Ga2AlAsSb2 (P3m1) by LAK -> unit cell volume 171.0 Å³, number of atoms in the cell 6
Al2Se2Te (R3m, #160) by PBE+D3(BJ) -> unit cell volume (hexagonal axes) 340.8 Å³, number of formula units Z 3
BiSbSi3S9 (P63, #173) by r²SCAN -> unit cell volume 748.8 Å³, number of formula units Z 2, volume per atom 26.74 Å³
Ca2Sn (Pnma) by r²SCAN -> volume of the conventional unit cell (Z = 4) 382.9 Å³
Cu2NiPt (I4/mmm, #139) by PET-OMat-S (machine-learned potential) -> unit cell volume (8 atoms) 100.7 Å³
Mo3TiS8 (P-6m2, #187) by PBE+D3(BJ) -> volume of the unit cell (Z = 1) 209.6 Å³, volume per atom 17.47 Å³
alpha-ditantalum carbide by r²SCAN -> unit-cell volume (Z = 1) 41.42 Å³
simple hexagonal germanium by PET-MAD-S 1.6 (machine-learned potential) -> cell volume (1 atom) 18.65 Å³
nickel hexafluoroantimonate (P-1, #2) by rev-vdW-DF2 -> unit cell volume (Z = 1) 196.0 Å³
Sn12Ag2SrBa (I4/mmm, #139) by PET-MAD-S 1.6 (machine-learned potential) -> unit cell volume 958.8 Å³, number of atoms in the cell 32
C6H8FNO2 (P41, #76) by r²SCAN+D3(BJ)-ATM -> unit cell volume (Z = 4) 592.4 Å³, volume per atom 8.227 Å³
ReRuBr2Cl4 (C2/m, #12) by r²SCAN -> unit-cell volume (16 atoms) 433.3 Å³